Calculations on LiMnF4 (I4_1md) with r2SCAN+U yield a volume of the conventional unit cell (Z = 4) of 266.9 Å³.

With r2SCAN+rVV10, we obtain for CeTbAgS4 (Imma) a volume of the conventional unit cell of 712.0 Å³, a number of atoms in the cell of 28 and a volume per atom of 25.43 Å³.

With r²SCAN, we obtain for Pt2ZnPb2 (P-3m1) a volume of the conventional unit cell (5 atoms) of 110.6 Å³.

Calculations on NbAs (I4_1md) with r2SCAN+rVV10 yield a volume of the conventional unit cell (Z = 4) of 139.6 Å³.

Calculations on Ba2Cu3O2Se2 (I4/mmm) with r²SCAN yield a volume of the conventional unit cell of 331.4 Å³ and a number of formula units Z of 2.

With r²SCAN, we obtain for Rb3BP2 (C2/c) a volume of the conventional unit cell of 783.6 Å³ and a number of atoms in the cell of 24.

With HSE06+D3, we obtain for stannite-type Cu2CdSnTe4 a volume of the conventional unit cell (16 atoms) of 461.4 Å³ and a volume per atom of 28.84 Å³.

With r²SCAN, we obtain for Pd2Al3O7 (P3) a volume of the conventional unit cell (Z = 3) of 348.5 Å³.

With r2SCAN+D4, we obtain for LaTeBr (Pnma) a volume of the conventional unit cell of 365.4 Å³, a number of formula units Z of 4 and a volume per atom of 30.45 Å³.

With LDA, we obtain for Ga2AlP3 (I-4m2) a volume of the conventional unit cell of 237.8 Å³ and a number of atoms in the cell of 12.

Calculations on Al6ZrSn (Amm2) with PET-OMat-S (machine-learned potential) yield a volume of the conventional unit cell of 296.3 Å³, a number of atoms in the cell of 16 and a volume per atom of 18.52 Å³.

Calculations on GaAlSb2 (P3m1) with GGA-PBEsol yield a volume of the conventional unit cell (4 atoms) of 115.7 Å³.

Calculations on delafossite LuAgO2 with r2SCANh yield a volume of the conventional unit cell (hexagonal axes) of 187.1 Å³ and a number of atoms in the cell of 12.

Calculations on InGaSeTe (R3m) with MACE-MPA-0+D3(BJ) (machine-learned potential) yield a volume of the conventional unit cell (hexagonal axes) of 355.4 Å³, a number of formula units Z of 3 and a volume per atom of 29.62 Å³.

With r²SCAN, we obtain for Sr2Al2TaNbO10 (P2/c) a volume of the conventional unit cell (32 atoms) of 425.0 Å³.

Calculations on Pd8B2As (C2/m) with r²SCAN yield a volume of the conventional unit cell (22 atoms) of 299.6 Å³ and a volume per atom of 13.62 Å³.

Calculations on VMoPt14 (Imm2) with SevenNet-0 (machine-learned potential) yield a volume of the conventional unit cell (32 atoms) of 497.6 Å³.

Calculations on YIn3S6 (P21/m) with r2SCAN+rVV10 yield a volume of the conventional unit cell of 429.0 Å³ and a number of formula units Z of 2.

With GGA-PBE, we obtain for Ce2Co3Si (P6_3/mmc) a volume of the conventional unit cell of 184.3 Å³ and a number of formula units Z of 2.

Calculations on VFeAl (I4mm) with r²SCAN yield a volume of the conventional unit cell of 76.98 Å³, a number of atoms in the cell of 6 and a volume per atom of 12.83 Å³.

Calculations on scheelite-type SrMoO4 (I4_1/a) with r²SCAN yield a volume of the conventional unit cell of 350.9 Å³ and a number of atoms in the cell of 24.

Calculations on Pd3Se2 (R32) with rev-vdW-DF2 yield a volume of the conventional unit cell (hexagonal axes) of 288.3 Å³, a number of atoms in the cell of 15 and a volume per atom of 19.22 Å³.

Calculations on Li4PbSb2 (R-3m) with SCAN+rVV10 (remark: doubtful: the cell isn't fully relaxed) yield a volume of the conventional unit cell (hexagonal axes) of 464.2 Å³ and a number of atoms in the cell of 21.

Calculations on ZrFeOs2B2 (Cmmm) with MACE-MPA-0 (machine-learned potential) yield a volume of the conventional unit cell (Z = 2) of 146.3 Å³.

Calculations on ZrTa2NiSi4 (Pm) with GGA-PBEsol yield a volume of the conventional unit cell of 122.3 Å³, a number of formula units Z of 1 and a volume per atom of 15.29 Å³.

Calculations on In5Ga4 (C2/m) with r²SCAN yield a volume of the conventional unit cell (Z = 2) of 419.0 Å³.

With r²SCAN, we obtain for diamond-cubic Ge (Fd-3m) a volume of the conventional unit cell (8 atoms) of 183.2 Å³.

Calculations on WMoN3F3 (Cm) with PET-OMat-S (machine-learned potential) yield a volume of the conventional unit cell (16 atoms) of 257.1 Å³.

With r²SCAN, we obtain for Fe2PdSb6 (P2_1/c) a volume of the conventional unit cell of 389.5 Å³ and a number of atoms in the cell of 18.

With GGA-PBEsol, we obtain for Li2ScTlS2Se2 (P1) a volume of the conventional unit cell of 195.6 Å³, a number of formula units Z of 1 and a volume per atom of 24.45 Å³.

Calculations on MgGeN2 (Pmc2_1) with r²SCAN yield a volume of the conventional unit cell of 93.52 Å³ and a number of atoms in the cell of 8.

With GGA-PBE, we obtain for Mo2Ti2CN3 (Pmm2) a volume of the conventional unit cell of 79.72 Å³ and a number of formula units Z of 1.